DFT results

We ran rigid-ion Morse (force field) on GeO8SiZr2 [Cm] and found that its cell volume V (24 atoms) is 307.5 Å³ and its volume per atom is 12.81 Å³.
We ran r²SCAN+U on MoO6Sr2Ta [P21/c] and found that its volume of the conventional unit cell (Z = 2) is 262.6 Å³.
When CsN2Nb [I-42d] is calculated with DFT-PBE, the cell volume is 346.7 Å³ and the number of formula units Z is 4.
When GaLaMg2MnP4 [P21/m] is calculated with r²SCAN+rVV10, the cell volume V is 712.4 Å³ and the number of formula units Z is 4.
When BaP [P-62m] is calculated with DFT-r2SCAN, the unit cell volume is 402.8 Å³ and the number of atoms in the cell is 12.
We ran DFT-PBEsol on Al2Pt5Sc [I4/mmm] and found that its cell volume V is 237.6 Å³ and its number of atoms in the cell is 16.
We ran PET-OMat-S (machine-learned potential) on CaS3SeZn3 [P3m1] and found that its conventional cell volume is 188.6 Å³, its number of formula units Z is 1 and its volume per atom is 23.57 Å³.
We ran AM05 on Ru2Si [P-62m] and found that its cell volume (Z = 3) is 118.5 Å³ and its volume per atom is 13.16 Å³.
When KLaO6Sn2 [P4/mmm] is calculated with DFT-PBEsol, the conventional cell volume is 134.0 Å³, the number of formula units Z is 1 and the volume per atom is 13.40 Å³.
We ran DFT-PBEsol on HgPb4STe4 [R3m] and found that its volume of the conventional unit cell (hexagonal axes) is 912.3 Å³ and its number of atoms in the cell is 30.
When FeMo3N4 [P2/m] is calculated with DFT-PBE, the unit cell volume (Z = 1) is 78.57 Å³.
When AuCuV2 [P4/mmm] is calculated with DFT-r2SCAN, the unit-cell volume (4 atoms) is 55.13 Å³.
We ran DFT-r2SCAN on fcc Ir [Fm-3m] and found that its cell volume V is 56.86 Å³ and its number of atoms in the cell is 4.
We ran DFT-r2SCAN on BY5 [R-3m] and found that its unit cell volume (hexagonal axes) is 997.9 Å³ and its number of atoms in the cell is 36.
When AlPd2Zr3 [P4/mmm] is calculated with PET-MAD-S 1.6 (machine-learned potential) (remark: doubtful: it relaxed to a cell whose proportions differ from the given one's by over 8%), the unit cell volume (6 atoms) is 111.6 Å³.
When CdHg3MgSe5 [C2221] is calculated with MACE-MPA-0 (machine-learned potential), the unit cell volume is 1205 Å³, the number of formula units Z is 4 and the volume per atom is 30.12 Å³.
When Ba2CrO5STa [I4mm] is calculated with DFT-PBEsol (remark: not the ground state), the conventional cell volume (Z = 2) is 287.2 Å³.
We ran MACE-MPA-0 (machine-learned potential) on Fe3Ga2InIr3Ti3 [Imm2] and found that its volume of the unit cell is 340.5 Å³ and its number of formula units Z is 2.
When Cd4S3Se [P3m1] is calculated with DFT-PBEsol, the conventional cell volume is 204.2 Å³ and the number of atoms in the cell is 8.
We ran MACE-MPA-0 (machine-learned potential) on Cl2F2KTi [P4/mmm] and found that its unit cell volume is 130.4 Å³ and its number of atoms in the cell is 6.
We ran r²SCAN+rVV10 on CaNaSb [F-43m] and found that its volume of the conventional unit cell (Z = 4) is 394.3 Å³.
We ran DFT-r2SCAN on Ge3ScTe [P-3m1] and found that its unit cell volume is 257.6 Å³, its number of formula units Z is 2 and its volume per atom is 25.76 Å³.
When Ag3Sc3Se2Te4 [C2/m] is calculated with DFT-PBEsol, the volume of the conventional unit cell is 568.9 Å³ and the number of atoms in the cell is 24.
When ScMgNi10 [Pmmm] is calculated with DFT-r2SCAN, the volume of the unit cell is 149.5 Å³ and the number of formula units Z is 1.